First-principles data

Crystal & Space group & Method & Unit cell volume [Å³] & Number of formula units Z \\
\hline
tetragonal AgH$_{2}$Ti$_{2}$ & I4/mmm & r²SCAN+rVV10 & 109.2 & 2 \\